Calculated properties

Within HSE06 + SOC, electron transport in monoclinic GeTe2O6 (#14) is found to have a Seebeck coefficient (1e+18 cm⁻³ doping, 300 K) of -688 μV K⁻¹, a Seebeck coefficient (1e+19 cm⁻³ doping, 300 K) of -490 μV K⁻¹, a Seebeck coefficient (1e+20 cm⁻³ doping, 300 K) of -294 μV K⁻¹ and a Seebeck coefficient (1e+21 cm⁻³ doping, 300 K) of -106 μV K⁻¹.
Within DFT (r2SCAN), hexagonal CuCaSb (#194) is found to have a modulus of rigidity (G) of 39.0 GPa, an elastic modulus of 95.5 GPa, a ν of 0.23, a volumetric mass density of 5.34 g/cc, a K of 53.4 GPa and a universal elastic anisotropy (AU) of 0.59.